Simulation summary

r²SCAN run on Ta2S3 in P21/m finished: D(EF) = 0.45 per eV per atom
r²SCAN+rVV10 run on La3SiN in Pnma finished: D(EF) = 0.83 per eV per atom
r²SCAN run on Ti4NbAu3 in P4/mmm finished: D(EF) = 0.90 per eV per atom
r²SCAN run on Mn2GaS4 in Fd-3m finished: D(EF) = 0.33 per eV per atom
r²SCAN run on Pd12Ga3Sb in P4/mmm finished: D(EF) = 0.69 per eV per atom
r²SCAN+rVV10 run on CuReCl6 in C2/m finished: D(EF) = 0.22 per eV per atom
r²SCAN run on SrMgIn2Ga in I-4m2 finished: D(EF) = 0.24 per eV per atom
r²SCAN run on La2Rh12Si7 in P-6 finished: D(EF) = 0.33 per eV per atom
r²SCAN run on LaRu2 in P63/mmc finished: D(EF) = 0.90 per eV per atom
r²SCAN run on V3Fe2Ga2 in R-3m finished: D(EF) = 0.54 per eV per atom
r²SCAN run on ScAl2Ge in P4/mmm finished: D(EF) = 0.35 per eV per atom
r²SCAN run on Ca3CoGa3 in C2/m finished: D(EF) = 0.50 per eV per atom
r²SCAN+rVV10 run on Y8SeS3 in R-3m finished: D(EF) = 0.56 per eV per atom
r²SCAN run on TiCuGe2 in P4/nmm finished: D(EF) = 0.50 per eV per atom
r²SCAN run on Sr2RhCuAl4 in Amm2 finished: D(EF) = 0.42 per eV per atom
r²SCAN run on Ca2Pd6Ge in R-3m finished: D(EF) = 0.22 per eV per atom
r²SCAN run on Rh2PdAl8 in P-1 finished: D(EF) = 0.31 per eV per atom
r²SCAN run on Cu2CoTe3 in C2/m finished: D(EF) = 0.38 per eV per atom
r²SCAN run on BaAgIn2 in R-3m finished: D(EF) = 0.62 per eV per atom
r²SCAN run on Pd2Au5Ga in Pbam finished: D(EF) = 0.26 per eV per atom
r²SCAN run on FeIr in Cm finished: D(EF) = 0.72 per eV per atom
r²SCAN run on Ga3Al4 in Immm finished: D(EF) = 0.37 per eV per atom
r²SCAN run on ScCuGa2 in Cmcm finished: D(EF) = 0.43 per eV per atom
r²SCAN run on Ca5AgZn2 in I4/mcm finished: D(EF) = 0.78 per eV per atom